{"compound": "Ni8ZnP2", "space_group": "P-1, No. 2", "method": "r2SCAN meta-GGA", "distance between the nearest nickel and phosphorus atoms [Å]": 2.18, "distance between the nearest nickel and zinc atoms [Å]": 2.45}
{"compound": "YAl3N4", "space_group": "Cm, No. 8", "system": "at 300 K", "method": "r2SCAN meta-GGA", "lattice thermal conductivity κL in the a direction [W/(m·K)]": 23, "b-direction phonon thermal conductivity kph [W/(m·K)]": 43, "c-axis lattice thermal conductivity [W/(m·K)]": 20}
{"compound": "MgPt3Si", "space_group": "Cm, No. 8", "method": "r2SCAN meta-GGA", "E_form [eV/atom]": -0.7}
{"compound": "Co2Ni2Rh", "space_group": "C2/m, No. 12", "method": "r2SCAN meta-GGA", "net magnetic moment μ [μB per atom]": 1.2}
{"compound": "TiRuCu", "space_group": "I4mm, No. 107", "method": "r2SCAN meta-GGA", "ΘD (elastic) [K]": 395.5}
{"compound": "tetragonal barium tungsten oxide", "system": "point defect Sm(Ba)", "method": "r2SCAN with HSE06 band edges", "remark": "further charges may be stable; 4f levels left out", "(+/0) thermodynamic transition level above the valence band edge [eV]": 4.86, "(+/0) thermodynamic transition level below the conduction band edge [eV]": 1.46}
{"compound": "Pm-3m TmTl(100) on Fd-3m MgAl2O4(100)", "method": "r2SCAN+rVV10", "shortest nearest-neighbor distance across the interface [Å]": 2.15}
{"compound": "C9H6N2OS2", "space_group": "P-1, No. 2", "method": "r2SCAN+rVV10", "m*_DOS (electrons) [m_0]": 4.0, "NC (300 K) [cm⁻³]": 2e+20, "energy difference between the first and second conduction bands [eV]": 0.16, "hole eff. mass [m_0]": 7.5, "density of states effective mass of holes [m_0]": 6.8, "valence band effective density of states Nv at 300 K [cm⁻³]": 4.5e+20}